Simulation summary

Formula; Symmetry; Case; Functional; Direction-averaged surface stress (tensile positive) [N/m]
(001)-oriented CrKP2S7 surface; #5; terminated by a half layer of K over S; DFT (r2SCAN); 0.0
(110)-oriented Al9Rh3La2 surface; #63; terminated by Al over LaRh2Al5; DFT (r2SCAN); 2.2
manganese aluminum boride (Mn2AlB2); #127; (100) surface, terminated by Mn over B; DFT (r2SCAN); -1.6
RbFeS2; Immm; (001) surface, ending in Rb over S; r²SCAN+rVV10; 0.3